Calculations on Co$_{2}$Ni$_{5}$Rh (Pbam) with r2SCAN yield a calculated E$_{g}$ of 0.0 eV.

With r2SCAN, we obtain for rocksalt yttrium nitride (Fm$\bar{3}$m) a bulk modulus of 170 GPa.

Calculations on Ba4CoCuO6 (C2/m) with PBEsol yield a lowest optical phonon frequency at Γ (imaginary shown as negative) of 58.85 cm-1.

Calculations on SeTa$_{2}$Te$_{2}$ (C2/m) with r2SCAN+rVV10 yield an E$_{form}$ of -0.6 eV per atom.

Calculations on RhCu4Al3 (P3m1) with MACE-MPA-0 (machine-learned potential) yield a lowest optical phonon frequency at Γ (imaginary shown as negative) of 45.22 cm-1.

Calculations on CIn$_{2}$Ta$_{2}$ (P6$_{3}$/mmc) with r2SCAN yield a density of 11.48 g/cm³, a cohesion energy of 6.04 eV per atom and a Fermi-level density of states of 0.39 per eV per atom.

Calculations on conduction electrons in KS$_{2}$Sc (R$\bar{3}$m) with r2SCAN + spin-orbit coupling yield a (S²σ/τ)_max at T = 300 K of 15 ×10¹⁰ W/(m K² s), a (S²σ/τ)_max at T = 600 K of 41 ×10¹⁰ W/(m K² s) and a (S²σ/τ)_max at T = 900 K of 69 ×10¹⁰ W/(m K² s).

With PET-MAD-S 1.6 (machine-learned potential), we obtain for Sr2Cu2AlGaN2 (P4mm) (1 + 1 superlattice) a Voigt–Reuss–Hill shear modulus of 36.30 GPa, an E$_{Hill}$ of 94.78 GPa, a highest zone-center phonon frequency of the computed cell of 804.3 cm-1, a Voigt-Reuss-Hill Poisson ratio ν$_{VRH}$ of 0.305, an aggregate compressional wave velocity V$_{P}$ of 5.016 km s⁻¹ and a shear sound speed (polycrystalline) of 2.655 km s⁻¹.

With r2SCAN+rVV10, we obtain for Sr2CuSi (R3m) a bulk modulus of 26 GPa.

With r2SCAN, we obtain for Al$_{2}$MgSe$_{4}$ (I$\bar{4}$2m) ((001) plane strained biaxially by -1.5%) a unit-cell edge length a of 5.380 Å, a lattice parameter c of 12.03 Å, a density of 3.758 g/cm³, an average nearest-neighbor distance of 2.423 Å, a min. Mg–1NN distance of 2.559 Å and a d$_{max}$ from Mg to its first coordination shell of 2.559 Å.

Calculations on CsSe$_{4}$Tl (Cm) with r2SCAN+rVV10 yield an average electron effective mass of 0.18 m0.

With PET-OMat-S (machine-learned potential), we obtain for Hf$_{2}$Mg$_{2}$Nb (I4/mmm) (remark: doubtful: it relaxed to a cell whose proportions differ from the given one's by over 8%) a c$_{11}$ of 113.1 GPa, a c$_{12}$ of 26.42 GPa, a c$_{13}$ of 57.07 GPa, a c$_{33}$ of 80.67 GPa and a c$_{44}$ of 50.12 GPa.

Calculations on the O$_{6}$Sr$_{2}$TaZr (11$\bar{1}$) surface (C2/m) (O termination above ZrTaO$_{2}$) with r2SCAN yield an E$_{vac}$ − E$_{F}$ of 1.4 eV.

Calculations on BiNi$_{2}$O$_{6}$Sc (R3) with r2SCAN yield a calculated E$_{g}$ of 0.8 eV.

With r2SCAN, we obtain for Au$_{3}$Ca$_{2}$Ge (Pmm2) an interband part of Im ε(ω) at a photon energy of 0.5 eV of 11, an interband part of Im ε(ω) at a photon energy of 0.75 eV of 15, an interband part of Im ε(ω) at a photon energy of 1 eV of 25, an interband part of Im ε(ω) at a photon energy of 1.25 eV of 30, an interband part of Im ε(ω) at a photon energy of 1.5 eV of 20 and an interband part of Im ε(ω) at a photon energy of 2 eV of 11.

With PBEsol, we obtain for BiInS$_{2}$ (C2/m) a V/N of 25 Å³ per atom.

Calculations on Br2 Ce1 Cl6 Tl3 (P2/m) with r2SCAN + spin-orbit coupling yield a r2SCAN+SOC band gap of 0.18 eV.

With r2SCAN, we obtain for BaCu$_{2}$Sn$_{2}$ (I4/mmm) a color coordinate L* of 75, a colour parameter a* of -2, a CIE b* of -1 and a C*$_{ab}$ of 2.

With HSE06 + spin-orbit coupling, we obtain for electrons in PbUO4 (Pbcm) a Seebeck coefficient α for a doping density of 1e+18/cm³ at 600 K of -761 uV/K, a Seebeck coefficient α for a doping density of 1e+19/cm³ at 600 K of -563 uV/K, a Seebeck coefficient α for a doping density of 1e+20/cm³ at 600 K of -365 uV/K and a Seebeck coefficient α for a doping density of 1e+21/cm³ at 600 K of -171 uV/K.

Calculations on Cs3Pm2ErTe6 (C2/m) with r2SCAN+rVV10 yield a NN Er–Te separation of 3.08 Å, a NN Pm–Te separation of 3.16 Å and a NN Cs–Te separation of 3.76 Å.

Calculations on Ba$_{3}$N$_{6}$Si$_{2}$Sr$_{2}$ (C2/c) (T/K = 600) with r2SCAN yield a median phonon MFP for thermal transport of 6.8 nm, a median group velocity of heat-carrying phonons of 2.0 km s⁻¹ and a κ-weighted median phonon relaxation time of 3.8 ps.

Calculations on the (010) surface of Rb2CaSn2Se4 (C2/m) (8.3 Å film) with HSE12s yield a calculated E$_{g}$ of 1.7 eV.

Calculations on Ba$_{2}$H$_{6}$MnO$_{16}$P$_{4}$ (P2$_{1}$/c) with r2SCAN+U yield a magnetization M of 0.2 μ_B/atom.

With r2SCAN, we obtain for BaCuO$_{6}$Te (P$\bar{3}$1m) a density of states within about 0.4 eV of the Fermi energy of 0.417 states/eV per atom and an energy relative to the P312 ordering of 255.4 meV/atom.

With r2SCAN, we obtain for AgGa$_{2}$ITe$_{3}$ (P1) a magnetization M of 0.0 μ_B/atom.

Calculations on the CaFe2O4-type calcium gallate (001) surface (O termination above O and 2 Ga) with r2SCAN yield a surface energy γ of 1.3 J/m^2.

With r2SCAN+U, we obtain for F$_{7}$Mn$_{12}$O$_{17}$ (P1) a NN Mn–O separation of 1.82 Å and a NN Mn–F separation of 1.95 Å.

Calculations on Ti3S5Se (R3) with HSE06 yield a calculated min. direct gap of 1.035 eV.

With r2SCAN+U, we obtain for SrTmCuFeO5 (P4mm) a bulk modulus of 133 GPa.

With r2SCAN+rVV10, we obtain for hexagonal CdS(10$\bar{1}$0) covered by TaSb$_{2}$(001) a shortest interatomic distance across the interface of 2.37 Å and an interface dipole potential step ΔV of -0.747 eV.

With PBEsol, we obtain for CoLi$_{17}$O$_{18}$ (C2) (intermediate pair) a calculated largest spacing between adjacent energy levels near the Fermi level of 0.364 eV and a calculated gap between the highest occupied and lowest unoccupied levels of 0.364 eV.

With r2SCAN, we obtain for the 99Ru nuclear gamma resonance (NGR) spectrum of B$_{2}$Hf$_{2}$Ru$_{5}$Sb (P4/mbm) a ⟨δ⟩ relative to Ru metal of -0.32 mm/s.